With r2SCAN+U, we obtain for Cu3AuO2 (R-3m) (temperature: 300) a r2SCAN+U Boltzmann-transport lattice thermal conductivity κl along the highest-κ direction at 300 K of 3.00 W/m-K, an orientation-averaged κph at 300 K with all elements monoisotopic (Boltzmann transport, r2SCAN with a Hubbard U correction) of 2.70 W/m-K, a relative weight of four-phonon processes in the scattering of heat-conducting phonons at 300 K (r2SCAN+U Boltzmann transport) of 27.4 %, a phonon mean free path at 50% cumulative lattice thermal conductivity at 300 K (BTE, r2SCAN+U) of 5.0 nm, a lattice thermal conductivity along the a axis at 300 K from the Boltzmann transport equation with r2SCAN+U of 3.00 W/m-K and a κ_lat,b (300 K, BTE, r²SCAN+U) of 3.00 W/m-K.